DFT results

| Crystal | Symmetry | System | Functional | Remark | Result | observed |
|---|---|---|---|---|---|---|
| CeOSe$_2$V | C2/m, No. 12 | - | r2SCAN | - | energy above hull (E$_{hull}$) 0.0 meV atom⁻¹; cohesive energy of the solid 5.49 eV atom⁻¹; DOS at the Fermi level 0.76 per eV per atom; Sommerfeld parameter γ from the bare DOS at E$_F$ 8.95 mJ/(mol K²); ρ 6.47 g cm⁻³ | - |
| Bi$_2$Nb$_3$S$_6$ | P6$_3$/mcm, No. 193 | - | r2SCAN | - | constant-volume heat capacity (Cv, 50 K) 64 J/(mol K); constant-volume heat capacity (Cv, 100 K) 131 J/(mol K); constant-volume heat capacity (Cv, 200 K) 213 J/(mol K); constant-volume heat capacity (Cv, 298 K) 243 J/(mol K); constant-volume heat capacity (Cv, 600 K) 266 J/(mol K); constant-volume heat capacity (Cv, 1000 K) 272 J/(mol K) | - |
| In$_5$Te$_8$Zn | C2, No. 5 | - | r2SCAN+rVV10 | - | energy above hull (E$_{hull}$) 52 meV atom⁻¹; cohesive energy of the solid 2.89 eV atom⁻¹; DOS at the Fermi level 0.40 per eV per atom; Sommerfeld parameter γ from the bare DOS at E$_F$ 13.0 mJ/(mol K²); ρ 5.64 g cm⁻³; spin-orbit-corrected formation energy per atom -0.393 eV atom⁻¹ | - |
| AuS$_4$Sc$_6$ | Cmcm, No. 63 | - | r2SCAN | - | energy above hull (E$_{hull}$) 0.0 meV atom⁻¹; cohesive energy of the solid 5.32 eV atom⁻¹; DOS at the Fermi level 0.56 per eV per atom; Sommerfeld parameter γ from the bare DOS at E$_F$ 14.6 mJ/(mol K²); ρ 4.75 g cm⁻³; spin-orbit-corrected formation energy per atom -1.748 eV atom⁻¹ | - |
| CdNi$_7$ | Fm$\bar{3}$m, No. 225 | - | PBEsol+DMFT | - | electronic specific heat coefficient 121.76 mJ/(mol K²) | - |
| YPdGa2 | Cmcm | - | r2SCAN | - | energy above hull (E$_{hull}$) 0.0 meV atom⁻¹; cohesive energy of the solid 4.33 eV atom⁻¹; DOS at the Fermi level 0.38 per eV per atom; Sommerfeld parameter γ from the bare DOS at E$_F$ 3.56 mJ/(mol K²); ρ 7.58 g cm⁻³ | - |
| TiTe (titanium monotelluride) | I4$_1$md, No. 109 | - | PBEsol+DMFT | - | electronic specific heat coefficient 0.838 mJ/(mol K²) | - |
| AgScTe$_2$ | P$\bar{3}$m1, No. 164 | - | PET-OMAD-S (machine-learned potential) | - | entropy at 298.15 K 177.36 J/(mol K) | - |
| TiGe | Pnma | - | r2SCAN | - | energy above hull (E$_{hull}$) 35 meV atom⁻¹; cohesive energy of the solid 4.91 eV atom⁻¹; DOS at the Fermi level 0.22 per eV per atom; Sommerfeld parameter γ from the bare DOS at E$_F$ 1.02 mJ/(mol K²); ρ 6.28 g cm⁻³ | TiGe (orthorhombic, Pmm2): density = 5.86 g/cm³ |
| B$_2$BaS$_4$ | R$\bar{3}$c, No. 167 | - | r2SCAN+rVV10 | - | constant-volume heat capacity (Cv, 50 K) 46.9 J/(mol K); constant-volume heat capacity (Cv, 100 K) 78.4 J/(mol K); constant-volume heat capacity (Cv, 200 K) 114.8 J/(mol K); constant-volume heat capacity (Cv, 298 K) 134.4 J/(mol K); constant-volume heat capacity (Cv, 600 K) 160.3 J/(mol K); constant-volume heat capacity (Cv, 1000 K) 168.7 J/(mol K) | - |
| HfPd$_6$Te | P4/mmm, No. 123 | - | r2SCAN | - | energy above hull (E$_{hull}$) 57 meV atom⁻¹; cohesive energy of the solid 4.69 eV atom⁻¹; DOS at the Fermi level 0.54 per eV per atom; Sommerfeld parameter γ from the bare DOS at E$_F$ 10.24 mJ/(mol K²); ρ 12 g cm⁻³; spin-orbit-corrected formation energy per atom -0.534 eV atom⁻¹ | - |
| Ga$_3$Pt$_{12}$W | P4/mmm, No. 123 | - | r2SCAN | - | energy above hull (E$_{hull}$) 16 meV atom⁻¹; cohesive energy of the solid 5.71 eV atom⁻¹; DOS at the Fermi level 0.50 per eV per atom; Sommerfeld parameter γ from the bare DOS at E$_F$ 18.7 mJ/(mol K²); ρ 18.83 g cm⁻³; spin-orbit-corrected formation energy per atom -0.392 eV atom⁻¹ | - |
| B$_2$Hf$_3$Te | P6$_3$/mmc, No. 194 | - | r2SCAN, harmonic | - | ratio of upper to lower edge energy of the lowest-energy phonon gap with the r2SCAN meta-GGA (taken as 1 if gapless) 2.34; zero-point vibrational energy (ZPVE) from the r2SCAN meta-GGA 48.4 meV atom⁻¹; r2SCAN vibrational entropy at 298 K 165.6 J/(mol K) | - |
| Co$_3$MnSe$_4$ | P$\bar{4}$3m, No. 215 | - | r2SCAN | - | lattice vibrational entropy at 50 K 32.8 J/(mol K); lattice vibrational entropy at 100 K 96.8 J/(mol K); lattice vibrational entropy at 200 K 203.2 J/(mol K); lattice vibrational entropy at 298 K 276.0 J/(mol K); lattice vibrational entropy at 600 K 411.2 J/(mol K); lattice vibrational entropy at 1000 K 512.0 J/(mol K) | - |
| Hf3RuN4 | Cmmm | - | PBEsol+DMFT | - | electronic specific heat coefficient 22.752 mJ/(mol K²) | - |
| Ba$_4$Bi$_7$In$_6$ | Im$\bar{3}$m, No. 229 | - | r2SCAN+rVV10 | - | energy above hull (E$_{hull}$) 54 meV atom⁻¹; cohesive energy of the solid 3.06 eV atom⁻¹; DOS at the Fermi level 0.28 per eV per atom; Sommerfeld parameter γ from the bare DOS at E$_F$ 11.1 mJ/(mol K²); ρ 7.91 g cm⁻³; spin-orbit-corrected formation energy per atom -0.547 eV atom⁻¹ | - |
| B$_2$Ba$_2$O$_6$V | C2/m, No. 12 | - | r2SCAN+U | - | constant-volume heat capacity (Cv, 50 K) 40 J/(mol K); constant-volume heat capacity (Cv, 100 K) 95 J/(mol K); constant-volume heat capacity (Cv, 200 K) 157 J/(mol K); constant-volume heat capacity (Cv, 298 K) 190 J/(mol K); constant-volume heat capacity (Cv, 600 K) 240 J/(mol K); constant-volume heat capacity (Cv, 1000 K) 260 J/(mol K) | - |
| AsMnTi | Pnma, No. 62 | - | r2SCAN | - | energy above hull (E$_{hull}$) 0.0 meV atom⁻¹; cohesive energy of the solid 4.35 eV atom⁻¹; DOS at the Fermi level 0.26 per eV per atom; Sommerfeld parameter γ from the bare DOS at E$_F$ 1.83 mJ/(mol K²); ρ 6.74 g cm⁻³ | - |
| GaIrMnV | I$\bar{4}$m2, No. 119 | - | r2SCAN | - | energy above hull (E$_{hull}$) 40 meV atom⁻¹; cohesive energy of the solid 4.90 eV atom⁻¹; DOS at the Fermi level 0.55 per eV per atom; Sommerfeld parameter γ from the bare DOS at E$_F$ 5.20 mJ/(mol K²); ρ 11.12 g cm⁻³; spin-orbit-corrected formation energy per atom -0.435 eV atom⁻¹ | - |
| B$_6$CaV$_2$ | Immm, No. 71 | - | PBEsol+DMFT | - | electronic specific heat coefficient 8.856 mJ/(mol K²) | - |
| CrHf$_2$Mn$_3$ | R$\bar{3}$m, No. 166 | +1.5% strain applied along the [1$\bar{1}$00] axis | PBEsol+DMFT | - | electronic specific heat coefficient 57.396 mJ/(mol K²) | - |
| TaCo2Ni | P4/mmm | - | PBEsol+DMFT | - | electronic specific heat coefficient 21.596 mJ/(mol K²) | - |
| tetragonal Ge$_3$Nb$_5$ | - | - | r2SCAN | - | energy above hull (E$_{hull}$) 0.0 meV atom⁻¹; cohesive energy of the solid 6.03 eV atom⁻¹; DOS at the Fermi level 0.41 per eV per atom; Sommerfeld parameter γ from the bare DOS at E$_F$ 7.76 mJ/(mol K²); ρ 8.43 g cm⁻³ | density = 8.55 g/cm³ (W5Si3 type, X-ray density) |
| BaMn$_2$O$_5$Y | P4/nmm, No. 129 | - | r2SCAN+U | - | constant-volume heat capacity (Cv, 50 K) 33.3 J/(mol K); constant-volume heat capacity (Cv, 100 K) 88.2 J/(mol K); constant-volume heat capacity (Cv, 200 K) 157.5 J/(mol K); constant-volume heat capacity (Cv, 298 K) 188.1 J/(mol K); constant-volume heat capacity (Cv, 600 K) 214.2 J/(mol K); constant-volume heat capacity (Cv, 1000 K) 220.5 J/(mol K) | - |
| Ba$_6$MgZn$_2$ | Immm, No. 71 | - | r2SCAN | - | energy above hull (E$_{hull}$) 27 meV atom⁻¹; cohesive energy of the solid 1.96 eV atom⁻¹; DOS at the Fermi level 0.79 per eV per atom; Sommerfeld parameter γ from the bare DOS at E$_F$ 16.74 mJ/(mol K²); ρ 3.89 g cm⁻³ | - |
| C$_5$H$_6$O$_6$U | P2$_1$/c, No. 14 | - | r2SCAN+rVV10 | - | constant-volume heat capacity (Cv, 50 K) 49 J/(mol K); constant-volume heat capacity (Cv, 100 K) 99 J/(mol K); constant-volume heat capacity (Cv, 200 K) 158 J/(mol K); constant-volume heat capacity (Cv, 298 K) 203 J/(mol K); constant-volume heat capacity (Cv, 600 K) 302 J/(mol K); constant-volume heat capacity (Cv, 1000 K) 367 J/(mol K) | - |
| PdO2 | P63mc | - | r2SCAN+rVV10 | - | constant-volume heat capacity (Cv, 50 K) 5.4 J/(mol K); constant-volume heat capacity (Cv, 100 K) 15.0 J/(mol K); constant-volume heat capacity (Cv, 200 K) 37.2 J/(mol K); constant-volume heat capacity (Cv, 298 K) 52.2 J/(mol K); constant-volume heat capacity (Cv, 600 K) 67.8 J/(mol K); constant-volume heat capacity (Cv, 1000 K) 72.3 J/(mol K) | - |
| Ca2Rh3Zn | R-3m | - | r2SCAN | - | energy above hull (E$_{hull}$) 0.0 meV atom⁻¹; cohesive energy of the solid 4.16 eV atom⁻¹; DOS at the Fermi level 0.55 per eV per atom; Sommerfeld parameter γ from the bare DOS at E$_F$ 7.80 mJ/(mol K²); ρ 7.13 g cm⁻³ | - |
| Cu$_4$Er$_3$Si$_4$ | Immm, No. 71 | - | r2SCAN | - | constant-volume heat capacity (Cv, 50 K) 72 J/(mol K); constant-volume heat capacity (Cv, 100 K) 157 J/(mol K); constant-volume heat capacity (Cv, 200 K) 230 J/(mol K); constant-volume heat capacity (Cv, 298 K) 252 J/(mol K); constant-volume heat capacity (Cv, 600 K) 268 J/(mol K); constant-volume heat capacity (Cv, 1000 K) 272 J/(mol K) | - |
| MnSe$_4$Ta$_2$ | C2/m, No. 12 | - | r2SCAN | - | lattice vibrational entropy at 50 K 24.5 J/(mol K); lattice vibrational entropy at 100 K 83.3 J/(mol K); lattice vibrational entropy at 200 K 179.9 J/(mol K); lattice vibrational entropy at 298 K 244.3 J/(mol K); lattice vibrational entropy at 600 K 362.6 J/(mol K); lattice vibrational entropy at 1000 K 451.5 J/(mol K) | - |
| amorphous Co66B18Hf16 | - | - | r2SCAN | a learned potential made the glass | vibrational entropy at 300 K 3.37 k_B per atom; zero-point vibrational energy (ZPVE) 44.6 meV atom⁻¹ | - |
| SrCaTeSe | R3m | - | r2SCAN+rVV10 | - | constant-volume heat capacity (Cv, 50 K) 42.0 J/(mol K); constant-volume heat capacity (Cv, 100 K) 76.4 J/(mol K); constant-volume heat capacity (Cv, 200 K) 92.8 J/(mol K); constant-volume heat capacity (Cv, 298 K) 96.4 J/(mol K); constant-volume heat capacity (Cv, 600 K) 98.8 J/(mol K); constant-volume heat capacity (Cv, 1000 K) 99.6 J/(mol K) | - |